Formula & Symmetry & Case & Functional & Remark & Result \\
\hline
Cu2MgSiSe2S2 & Fmm2, #42 & - & DFT (r2SCAN) & - & electric field gradient (EFG) Vzz at copper nuclei 1.89 ×10²¹ V/m²; EFG asymmetry parameter η at the Cu site 0.15; magnitude of the Cu quadrupole coupling constant 10.1 MHz; highest ν_NQR(Cu) 5.05 MHz; electric field gradient (EFG) Vzz at magnesium nuclei 1.22 ×10²¹ V/m²; EFG asymmetry parameter η at the Mg site 0.46 \\
ordered Zr0.5Ti0.5O2 & P2/c, #13 & Zr interstitial (Zr(i)) & hybrid DFT (HSE06) & further charges may be stable & (2+/4+) charge transition level above the VBM 3.40 eV; (2+/4+) charge transition level below the CBM 1.34 eV; (1+/2+) charge transition level above the VBM 3.54 eV; (1+/2+) charge transition level below the CBM 1.21 eV; (0/1+) charge transition level above the VBM 4.19 eV; (0/1+) charge transition level below the CBM 0.55 eV \\
Cs2Pb2Te2Se & C2/m, #12 & - & r2SCAN+rVV10 & - & ⟨q_Bader⟩(Cs) 0.78 e; ⟨q_Bader⟩(Pb) 0.65 e; ⟨q_Bader⟩(Te) -0.90 e; ⟨q_Bader⟩(Se) -1.07 e \\
Tl2CuNiCl6 & I4/mmm, #139 & - & r2SCAN+U & - & cell volume per atom 23.3 Å3/atom \\
Sc2Y & P6/mmm, #191 & - & hybrid DFT (HSE06) & - & computed band gap Eg 0.00 eV \\
amorphous Zn62In17Ge15Ga6 oxide & - & - & r2SCAN+rVV10 & a learned potential made the glass & electronic dielectric constant 4.03; static permittivity εs 13.0 \\
RhPtGe2 & Pmn2_1, #31 & - & DFT (r2SCAN) & - & 4d-projected electron count per Rh site in the occupied bands 8.4; Rh 4d-band center vs. EF (occupied states) -2.95 eV; 5d-projected electron count per Pt site in the occupied bands 8.9; Pt 5d-band center vs. EF (occupied states) -4.31 eV; 4s-projected electron count per Ge site in the occupied bands 1.4; Ge 4s-band center vs. EF (occupied states) -9.31 eV \\
Al3Sc(111) on WO3(010) (monoclinic tungsten trioxide structure) & - & - & r2SCAN+rVV10 with HSE06 band edges & - & electron Schottky barrier -0.06 eV \\